Calculated properties

crystal  space group  functional  remark  result
V2PdO6  No. 15  r²SCAN+U  -  cell volume V 501.8 Å³; number of formula units Z 4
orthorhombic silicon disulfide  -  GGA-PBEsol  -  cell volume V 314.0 Å³; number of atoms in the cell 12
YO(OH)  P213  GGA-PBE  -  volume of the conventional unit cell (Z = 4) 178.6 Å³; volume per atom 11.16 Å³
InKCl2  No. 63  r²SCAN+rVV10  -  volume of the unit cell 469.1 Å³; number of formula units Z 4; volume per atom 29.32 Å³
CaBe2Zn9  I41/amd  r²SCAN  -  unit-cell volume 687.4 Å³; number of atoms in the cell 48; volume per atom 14.32 Å³
indium antimonide (InSb)  No. 44  SevenNet-0 (machine-learned potential)  -  unit cell volume 113.8 Å³; number of atoms in the cell 4; volume per atom 28.45 Å³
beryllium sulfide (BeS)  No. 136  r²SCAN  -  cell volume 121.1 Å³; number of formula units Z 4
Sc4AlYN6  No. 8  GGA-PBE  -  volume of the conventional unit cell (Z = 2) 276.5 Å³
Mg3BeC4N8  I222  GGA-PBEsol  -  unit cell volume 404.9 Å³; number of atoms in the cell 32; volume per atom 12.65 Å³
Pr4Te3Se  No. 221  r²SCAN+rVV10  -  volume of the conventional unit cell 251.0 Å³; number of formula units Z 1
NiAu2Fe  No. 123  EAM (force field)  not the ground state  unit-cell volume (Z = 1) 56.48 Å³
Ti2Ni2Pd  C2/m  GGA-PBEsol  -  volume of the unit cell 132.2 Å³; number of atoms in the cell 10; volume per atom 13.22 Å³
ruthenium diboride (RuB2)  No. 59  r²SCAN  -  unit cell volume 53.76 Å³; number of formula units Z 2
GaAlSSe2  Cc  GGA-PBEsol  -  volume of the unit cell 472.1 Å³; number of atoms in the cell 20
tantalum nitride (TaN)  No. 221  MACE-MPA-0 (machine-learned potential)  -  unit-cell volume 76.16 Å³; number of atoms in the cell 6; volume per atom 12.69 Å³
Eu3HF5  No. 38  r²SCAN  -  conventional cell volume (18 atoms) 262.3 Å³; volume per atom 14.57 Å³
Hf15AlN8  No. 44  r²SCAN  -  cell volume V (Z = 2) 727.2 Å³
Mo7VPd4N6  No. 160  r²SCAN  -  volume of the unit cell (hexagonal axes) 624.2 Å³; number of atoms in the cell 54
Ra3BiBO3  P63/mmc  r²SCAN+rVV10  -  unit cell volume (16 atoms) 429.9 Å³; volume per atom 26.87 Å³
sulfur dioxide (SO2)  No. 41  r²SCAN+D3(BJ)  -  conventional cell volume (12 atoms) 202.5 Å³; volume per atom 16.87 Å³
Al4PAs2Sb  No. 156  GFN1-xTB (tight binding)  -  unit cell volume 179.3 Å³; number of formula units Z 1
Ti5Tl2O11  No. 11  r²SCAN+U  -  conventional cell volume (36 atoms) 629.3 Å³
Zr2SrCaO6  No. 65  r²SCAN  -  unit cell volume 272.6 Å³; number of atoms in the cell 20; volume per atom 13.63 Å³
Pt2Ta3ZrGe4  No. 8  GGA-PBEsol  -  volume of the conventional unit cell 331.5 Å³; number of formula units Z 2; volume per atom 16.57 Å³